| compound | space group | theory | Neel temperature [K] | mean field temperature [K] | Curie Weiss temperature [K] | magnon bandwidth [meV] | fastest magnon speed [km/s] | slowest magnon speed [km/s] |
|---|---|---|---|---|---|---|---|---|
| Ca1 Mn1 O7 P2 | P-1, #2 | r2SCAN+U | 6.3 | 9.4 | -3.5 | 1.3 | 0.44 | 0.22 |